Compound & Space group & Method & ΔE$_{f}$ [eV per atom] \\
\hline
LaCuS2 & P-421m & PET-OMAD-S (machine-learned potential) & -1.32 \\